DFT results

With r2SCAN, we obtain for BaHfO₆SrZr [#216] a total magnetic moment of 0.00 μB/formula unit.
Calculations on Tl-2212 (Ba₂CaCu₂O₈Tl₂) with LAK (remark: in its own antiferromagnetic order) yield a total magnetic moment of 0.00 μB/formula unit.
With r²SCAN+rVV10, we obtain for BaCaCs₂Sb₂ [#49] a total magnetic moment of 0.00 μB/formula unit.
With PBEsol, we obtain for FeRe₇ [#225] (remark: another spin order may be lower) a total magnetic moment of 0.76 μB/formula unit.
With AM05, we obtain for SrMnSn [P4/nmm] a total magnetic moment of 0.00 μB/formula unit.
With r²SCAN+U, we obtain for Li₂Ni₃O₈Ru [#2] a total magnetic moment of 0.00 μB/formula unit.
With PBEsol, we obtain for CdF₄Ni [#65] (remark: other calculations of this phase find no net moment) a total magnetic moment of 2.00 μB/formula unit.
With r2SCAN, we obtain for RhScSi [#62] a total magnetic moment of 0.00 μB/formula unit.
With PW91, we obtain for Au₃Fe [#12] (remark: another spin order may be lower) a total magnetic moment of 3.10 μB/formula unit.
With r2SCAN, we obtain for Nb₃Te [#223] a total magnetic moment of 0.00 μB/formula unit.
Calculations on CuNi [#5] with WC yield a total magnetic moment of 0.20 μB/formula unit.
With optB88-vdW+U, we obtain for O₅RuW [#107] (remark: another spin order may be lower) a total magnetic moment of 0.96 μB/formula unit.
With revTPSS, we obtain for B₂Fe₅ [#65] a total magnetic moment of 10.62 μB/formula unit.
Calculations on NaCl-type HoSb with LDA (remark: other calculations of this phase find no net moment) yield a total magnetic moment of 3.95 μB/formula unit.
With r²SCAN+rVV10, we obtain for Ge₁₉Si₄Sn₃ [#146] a total magnetic moment of 0.00 μB/formula unit.
Calculations on NaSr5Zn6O12 [P21] with r2SCAN (remark: the magnetic order is undecided) yield a total magnetic moment of 0.90 μB/formula unit.
With PBEsol, we obtain for C₂CrIn₂Zr₃ [#156] (remark: another spin order may be lower) a total magnetic moment of 1.51 μB/formula unit.
With r2SCAN, we obtain for YSF [P63/mmc] a total magnetic moment of 0.00 μB/formula unit.
With PBEsol, we obtain for CoMnP [#62] a total magnetic moment of 2.88 μB/formula unit.
Calculations on O₂V [#137] with PBE yield a total magnetic moment of 1.00 μB/formula unit.
Calculations on CoCuTi₂ [#139] with r²SCAN+rVV10 (remark: another spin order may be lower) yield a total magnetic moment of 1.15 μB/formula unit.
Calculations on BrInO [#59] with optB86b-vdW yield a total magnetic moment of 0.00 μB/formula unit.
Calculations on O₇Sr₃Zr₂ [#63] with r2SCAN yield a total magnetic moment of 0.00 μB/formula unit.
Calculations on Fe₁₀Mo₂Tb [#71] with r2SCAN (remark: 4f moments left out) yield a total magnetic moment of 23.17 μB/formula unit.